First-principles data

| Compound | Symmetry | System | Method | Remark | Result |
|---|---|---|---|---|---|
| hexagonal CeZnGa | P6_3/mmc, No. 194 | - | r²SCAN | - | Ga 4s PDOS per atom integrated over occupied states 1.3; normalized first moment of the occupied Ga 4s projected density of states about E_F -6.23 eV; Ga 4p PDOS per atom integrated over occupied states 2.7; normalized first moment of the occupied Ga 4p projected density of states about E_F -1.71 eV |
| zircon (ZrSiO4) | - | (F_O–P_Si) defect complex | HSE | some electrons of F_O–P_Si(-4) may be the host's own | (0/-4) transition level above the valence band 5.99 eV; (0/-4) transition level below the conduction band 0.46 eV |
| tetragonal Mn2FeGe5 | P-4n2, No. 118 | temp. 600 K | r²SCAN | - | median mean free path of heat-carrying phonons 7.6 nm; median group speed of heat-conducting phonon modes 2.5 km/s; κ-weighted median phonon relaxation time 2.3 ps |
| orthorhombic Ca3CuNi2N3 | Cccm, No. 66 | - | GGA-PBEsol | - | largest atomic magnetic moment 0.48 μ_B; magnetization 0.00 T; magnitude of the spin polarization at the Fermi level 0.00 %; energy of the lowest non-ferromagnetic order relative to the ferromagnetic state -15 meV per magnetic atom |
| tetragonal VMnPd14 | P4/mmm, No. 123 | - | r²SCAN | - | V 3d PDOS per atom integrated over occupied states 3.6; normalized first moment of the occupied V 3d projected density of states about E_F -2.11 eV; Mn 3d PDOS per atom integrated over occupied states 5.4; normalized first moment of the occupied Mn 3d projected density of states about E_F -2.90 eV; Pd 4d PDOS per atom integrated over occupied states 9.3; normalized first moment of the occupied Pd 4d projected density of states about E_F -2.68 eV |
| tetragonal LaYFe2Si2 | P4mm, No. 99 | - | r²SCAN | - | net magnetization 0.0 μ_B/atom |
| tetragonal HgBeS2 | I-42d, No. 122 | Tm_Hg defect | HSE | further charges may be stable; 4f levels left out | (+1/0) donor level above the valence band 2.48 eV; (+1/0) donor level below the conduction band 0.02 eV |
| trigonal BaMg2P2 | P-3m1, No. 164 | - | r²SCAN+rVV10 | without LO-TO splitting | highest-frequency Γ mode without LO–TO splitting 313 cm⁻¹ |
| Sb4O5Br2 | P21/c | electrons | HSE06 + spin-orbit coupling | - | thermopower S with 1e+18 carriers/cm³ at 600 K -586 μV K⁻¹; thermopower S with 1e+19 carriers/cm³ at 600 K -390 μV K⁻¹; thermopower S with 1e+20 carriers/cm³ at 600 K -211 μV K⁻¹; thermopower S with 1e+21 carriers/cm³ at 600 K -91 μV K⁻¹ |
| tetragonal ordered Hg0.25Cd0.75Te | P-4m2, No. 115 | H_i defect | r²SCAN+rVV10 with HSE06 band edges | further charges may be stable | (+1/-1) transition level above the valence band 1.09 eV; (+1/-1) transition level below the conduction band 0.02 eV |
| tetragonal SrCaEr6Ir14Si14 | P4mm, No. 99 | - | r²SCAN | - | V/N 17 Å³ per atom |
| rutile (titanium(IV) oxide) | - | vanadium incorporated on the Ti sublattice | HSE | - | (+1/0) donor level above the valence band 1.53 eV; (+1/0) donor level below the conduction band 1.88 eV; (0/-1) acceptor level above the valence band 2.14 eV; (0/-1) acceptor level below the conduction band 1.27 eV; (-1/-2) double acceptor level above the valence band 3.27 eV; (-1/-2) double acceptor level below the conduction band 0.14 eV |
| monoclinic Pa6C5H | C2/m, No. 12 | - | r²SCAN | - | electric field gradient (EFG) V_zz at hydrogen nuclei -0.02 ×10²¹ V/m² |
| orthorhombic BaEr2Te4 | Pnma, No. 62 | - | r²SCAN+rVV10 | - | Pugh's ratio B/G 1.89; longitudinal wave speed c_L 3.41 km/s; transverse sound velocity 1.90 km/s; average sound velocity 2.11 km/s; θ_Debye 193 K; minimum phonon thermal conductivity 0.38 W/m·K |
| triclinic C15H18N2O | P-1, No. 2 | - | HSE | - | calculated electronic band gap 3.8 eV |
| tetragonal Cs2HgCl2F2 | I4/mmm, No. 139 | - | r²SCAN+rVV10 | - | formation enthalpy -2.1 eV/atom |